compound, symmetry, theory, result
BaCaTi2O6, P4/mmm, MACE-MPA-0 (machine-learned potential), unit cell volume 124.3 Å³; number of formula units Z 1; volume per atom 12.43 Å³
SrGaSi, P-6m2, r²SCAN, unit cell volume 71.58 Å³; number of formula units Z 1
Ca2CuZn4Si3, P-4m2, r²SCAN, unit cell volume 173.9 Å³; number of atoms in the cell 10
La2Ge2S, R-3m, PBEsol, "unit cell volume (hexagonal axes, Z = 3) 356.9 Å³; volume per atom 23.80 Å³"
La2FeAgN, P4/mmm, r²SCAN, unit cell volume 105.4 Å³; number of atoms in the cell 5; volume per atom 21.08 Å³
CoSbO3, Pc, r²SCAN+U+rVV10, unit cell volume (20 atoms) 245.8 Å³
zinc-blende palladium hydride, -, r²SCAN, unit cell volume (Z = 4) 74.40 Å³
Sr4Zn3HgAs4, P1, r²SCAN, unit cell volume 313.8 Å³; number of formula units Z 1